| Crystal | Symmetry | Case | Theory | Wavenumber below which modes carry 50% of the heat in a polycrystal with 100 nm grains [1/cm] | Wavenumber below which modes carry 90% of the heat in a polycrystal with 100 nm grains [1/cm] |
|---|---|---|---|---|---|
| Zr$_3$FeF$_{15}$ | R$\bar{3}$c | T = 300 K | r2SCAN+U | 75 | 223 |